compound & space group & functional & result \\
\hline
MoPd & No. 51 & OFR2 & volume of the unit cell (4 atoms) 59.06 Å³; volume per atom 14.77 Å³ \\
Cd$_2$HgSeTe$_2$ & No. 44 & HSE & volume of the unit cell 398.7 Å³; number of formula units Z 2 \\
Cu$_4$Zn$_2$Si$_2$S$_6$TeSe & No. 6 & GGA-PBEsol & volume of the unit cell 304.0 Å³; number of atoms in the cell 16 \\
MnGaGe & P4/nmm & GGA-PBE & volume of the unit cell (Z = 2) 91.31 Å³; volume per atom 15.22 Å³ \\
Ca2BiTaO6 & I4/m & MACE-MPA-0 (machine-learned potential) & volume of the unit cell (20 atoms) 291.2 Å³; volume per atom 14.56 Å³ \\
NaAgCrO$_4$ & No. 62 & r2SCAN+rVV10 & volume of the unit cell (28 atoms) 368.2 Å³ \\
GaIn$_2$N$_3$ & No. 44 & GGA-PBEsol & volume of the unit cell (12 atoms) 168.1 Å³ \\
Y$_4$PoTe$_5$ & No. 22 & r2SCAN+rVV10 & volume of the unit cell 2798 Å³; number of formula units Z 8 \\